DFT results

Compound, Space group, Case, Functional, net magnetization [μ_B/atom]
monoclinic CuHgO2, C2/m, "(010) facet, 4.5 Å film", r2SCAN, 0.08
orthorhombic Sc6Rh2Sn, Immm, -, r2SCAN, 0.00
triclinic C32H26Mn2N4O10, P-1, -, r²SCAN+rVV10, 0.07
In8PbSn2, I4/mmm, -, r2SCAN, 0.00
Cu2MnI4, P-42m, -, r²SCAN+U+rVV10, 0.00
tetragonal ZrTaRu2, P4/mmm, -, r2SCAN, 0.10
hexagonal Y3MnIn3Ge2, P-62m, -, r2SCAN, 0.00
hexagonal La10Sn3Ge3, P-62m, -, r2SCAN, 0.29